Computed values

Calculations on LaMg2In in F-43m with DFT-r2SCAN yield an electronic density of states at the Fermi level N(EF) of 0.33 per eV per atom.

With r²SCAN+rVV10, we obtain for monoclinic InTeSe₃ in No. 11 an electronic density of states at the Fermi level N(EF) of 0.10 per eV per atom.

With DFT-r2SCAN, we obtain for cubic intermetallic IrCuZnGa in No. 216 an electronic density of states at the Fermi level N(EF) of 0.37 per eV per atom.

With r²SCAN+rVV10, we obtain for hexagonal barium copper arsenide BaCuAs in No. 194 an electronic density of states at the Fermi level N(EF) of 0.066 per eV per atom.

Calculations on Mg2HfPd3 in Cmmm with DFT-r2SCAN yield an electronic density of states at the Fermi level N(EF) of 0.44 per eV per atom.

With DFT-r2SCAN, we obtain for orthorhombic intermetallic Rh₆CuIn₅ in No. 65 an electronic density of states at the Fermi level N(EF) of 0.21 per eV per atom.

With DFT-r2SCAN, we obtain for tetragonal intermetallic LaMg₂Pd₂ in No. 139 an electronic density of states at the Fermi level N(EF) of 0.45 per eV per atom.

With DFT-r2SCAN, we obtain for rhombohedral thulium cobalt boride TmCo₁₂B₆ in No. 166 an electronic density of states at the Fermi level N(EF) of 0.60 per eV per atom.

Calculations on tetragonal intermetallic Mg₂TiSn in No. 123 with DFT-r2SCAN yield an electronic density of states at the Fermi level N(EF) of 0.27 per eV per atom.

With DFT-r2SCAN, we obtain for tetragonal intermetallic Ca₅AgAu₄ in No. 123 an electronic density of states at the Fermi level N(EF) of 0.70 per eV per atom.

With DFT-r2SCAN, we obtain for orthorhombic barium aluminum tin germanide Ba₃Al₂SnGe in No. 44 an electronic density of states at the Fermi level N(EF) of 0.36 per eV per atom.

With DFT-r2SCAN, we obtain for hexagonal intermetallic TaCoGa in No. 187 an electronic density of states at the Fermi level N(EF) of 0.54 per eV per atom.

With DFT-r2SCAN, we obtain for tetragonal intermetallic TiNbAl₂ in No. 119 an electronic density of states at the Fermi level N(EF) of 0.66 per eV per atom.

With DFT-r2SCAN, we obtain for TiPdZn2 in F-43m an electronic density of states at the Fermi level N(EF) of 0.47 per eV per atom.

Calculations on orthorhombic barium tantalum arsenide Ba₃TaAs₄ in No. 62 with r²SCAN+rVV10 yield an electronic density of states at the Fermi level N(EF) of 0.13 per eV per atom.

With DFT-r2SCAN, we obtain for cubic intermetallic FeNiGaAl in No. 216 an electronic density of states at the Fermi level N(EF) of 0.44 per eV per atom.

Calculations on Ba2GeSb2 in C2/m with r²SCAN+rVV10 yield an electronic density of states at the Fermi level N(EF) of 0.019 per eV per atom.

Calculations on cubic intermetallic ScAg₂Al in No. 225 with DFT-r2SCAN yield an electronic density of states at the Fermi level N(EF) of 0.37 per eV per atom.

With DFT-r2SCAN, we obtain for monoclinic intermetallic Mg₆PdAg₃ in No. 11 an electronic density of states at the Fermi level N(EF) of 0.28 per eV per atom.

Calculations on C14 Laves phase TbRe₂ with DFT-r2SCAN yield an electronic density of states at the Fermi level N(EF) of 0.73 per eV per atom.

Calculations on tetragonal intermetallic U₂Pt₂In in No. 127 with DFT-r2SCAN yield an electronic density of states at the Fermi level N(EF) of 1.02 per eV per atom.

Calculations on orthorhombic scandium palladium germanide ScPdGe in No. 62 with DFT-r2SCAN yield an electronic density of states at the Fermi level N(EF) of 0.55 per eV per atom.

Calculations on Fe8Sn2B3 in Pmmn with DFT-r2SCAN yield an electronic density of states at the Fermi level N(EF) of 0.50 per eV per atom.

Calculations on monoclinic thallium americium selenide Tl₃AmSe₃ in No. 11 with r²SCAN+rVV10 yield an electronic density of states at the Fermi level N(EF) of 0.38 per eV per atom.